BEEF-vdW gives HfNb2Al4 in #139 a unit cell volume of 245.6 Å³, a number of formula units Z of 2 and a volume per atom of 17.55 Å³.

PET-OMAD-S (machine-learned potential) predicts that InGa4AlSb6 in #8 has a unit cell volume of 710.3 Å³ and a number of atoms in the cell of 24.

DFT-PBEsol predicts that MoPt2Ag in #123 has a unit cell volume (Z = 1) of 61.32 Å³ and a volume per atom of 15.33 Å³.

DFT-r2SCAN predicts that NaYB8 in #65 has a unit cell volume of 406.8 Å³, a number of atoms in the cell of 40 and a volume per atom of 10.17 Å³.

SCAN gives ordered In0.5Al0.5Ge in #123 a unit cell volume of 79.46 Å³ and a number of atoms in the cell of 4.

r²SCAN+D4 gives I6BrCl in #1 a cell volume (8 atoms) of 328.8 Å³.

LAK gives AuSnBi in #215 a volume of the conventional unit cell of 355.9 Å³ and a number of atoms in the cell of 12.

PET-OMAD-S (machine-learned potential) predicts that TiVC2 in #166 has a conventional cell volume (hexagonal axes) of 110.9 Å³, a number of formula units Z of 3 and a volume per atom of 9.240 Å³.

DFT-r2SCAN predicts that Sr5Cd3 in #140 has a unit cell volume of 1262 Å³ and a number of formula units Z of 4.

DFT-PBEsol predicts that ordered Hf0.5Ti0.5O2 in #7 has a volume of the conventional unit cell of 126.4 Å³ and a number of atoms in the cell of 12.

DFT-PBEsol gives Sr2Ca2Ru4Si3Ge in #107 a conventional cell volume of 504.4 Å³ and a number of formula units Z of 2.

r²SCAN+rVV10 gives Rb12Au6O in #148 a cell volume (hexagonal axes, 57 atoms) of 2462 Å³ and a volume per atom of 43.20 Å³.

DFT-r2SCAN gives AuInSb in P3m1 a unit cell volume of 74.38 Å³ and a number of formula units Z of 1.

DFT-r2SCAN gives alpha-Ta3Ge a volume of the conventional unit cell of 553.0 Å³, a number of atoms in the cell of 32 and a volume per atom of 17.28 Å³.

Stillinger-Weber (force field) gives Hg4Zn2Se3S3 in #8 a conventional cell volume of 593.5 Å³ and a number of atoms in the cell of 24.

DFT (LDA) gives AlB3N4 in #215 a volume of the conventional unit cell (Z = 1) of 54.55 Å³.